{"compound": "cubic Ga₄As₃Bi", "space_group": "P4̄3m", "method": "DFT-r2SCAN", "lowest ω_opt(Γ) (< 0 if imaginary) [cm⁻¹]": 58.78, "average linear thermal expansion coefficient at 300 K [ppm/K]": 6.980, "Grüneisen constant γ at 300 K": 0.835, "heat capacity Cp at 300 K [J/(mol K)]": 189.04, "S at 298.15 K [J/(mol K)]": 282.72}